PBEsol+U run on huebnerite manganese(II) tungstate (remark: not the ground state) finished: magnetic moment = 5.00 μB/formula unit
LDA run on FePdCu2 (P4mm) (remark: another spin order may be lower) finished: net magnetic moment per formula unit = 2.93 μB
r2SCAN run on tetragonal Nb₂OsB₂ (P4/mnc, No. 128) finished: net moment = 0.00 μB/formula unit
r2SCAN+rVV10 run on LiCuIn2Te4 (I-42m) finished: magnetic moment = 0.00 μB/formula unit
PBE run on TiTa2NbO8 (Pmmm) (remark: another spin order may be lower) finished: net magnetic moment = 0.69 μB/formula unit
r2SCAN run on monoclinic BaPbO₂ (C2/c, No. 15) finished: net moment = 0.00 μB/formula unit
r2SCAN run on triclinic Bi₁₆Sn₁₅WO₅₆ (P1̄, No. 2) (remark: the magnetic order is undecided) finished: magnetic moment = 2.00 μB/formula unit
HSE06 run on wurtz-stannite Cu₂MgSiSe₄ finished: magnetic moment = 0.00 μB per formula unit
r2SCAN run on Ta9S5 (Aem2) finished: magnetic moment per formula unit = 0.00 μB
r2SCANh run on orthorhombic CsInSe₂ (Immm, No. 71) finished: net magnetic moment = 0.00 μB/formula unit
optB86b-vdW run on CuSbTe (C2/m) finished: total magnetic moment = 0.00 μB/formula unit
r2SCAN+rVV10 run on cubic Li₂AgSb (F4̄3m, No. 216) finished: net magnetic moment = 0.00 μB per formula unit
PBE+D3(BJ) run on trigonal VPt₂Se₆ (P3̄m1, No. 164) (remark: another spin order may be lower) finished: net moment = 1.31 μB/formula unit
r2SCAN run on orthorhombic Ra₂Sc₂O₅ (Pbam, No. 55) finished: magnetic moment per formula unit = 0.00 μB
r2SCAN+rVV10 run on trigonal Sr₂La₂Se₅ (P3̄m1, No. 164) finished: magnetic moment per formula unit = 0.00 μB
r2SCAN+U run on Tl2AgUBr8 (P2/m) finished: total spin moment per formula unit = 0.00 μB
PBE+U run on EuZrGeO5 (P-1) (remark: another spin order may be lower) finished: total spin moment = 7.00 μB per formula unit
r2SCAN+rVV10 run on monoclinic Cs₂Pd₂NpSe₄ (C2/m, No. 12) finished: magnetic moment per formula unit = 2.94 μB
r2SCAN+rVV10 run on rhombohedral KCu₄Si₂ (R3̄m, No. 166) finished: magnetic moment per formula unit = 0.00 μB
r2SCAN run on monoclinic CuSeO₄ (copper(II) selenate) (C2/c, No. 15) finished: magnetic moment = 1.00 μB/formula unit
r2SCAN+rVV10 run on tetragonal LaNiCoSn₂ (P4/nmm, No. 129) (remark: another spin order may be lower) finished: magnetic moment per formula unit = 0.98 μB
r2SCAN run on triclinic GdAl₂₂O₃₄ (P1̄, No. 2) finished: net magnetic moment = 0.00 μB/formula unit
HSE06 run on rutile hafnium dioxide finished: total magnetic moment = 0.00 μB per formula unit
r2SCAN run on Na2IrO4 (P-1) finished: magnetic moment per formula unit = 0.00 μB